Task: estimate the r²SCAN+rVV10 with HSE06 band edges result for the Te self-interstitial in Bi3LaTe6 (No. 11) (in the growth that favours it most).
Answer: formation energy with the Fermi level at midgap 1.48 eV

Q: What does r²SCAN with HSE06 band edges give for Mg on Cu's site in CuScS2 (P3m1) (in the growth that favours it most)?
A: The formation energy with the Fermi level at midgap is 0.95 eV.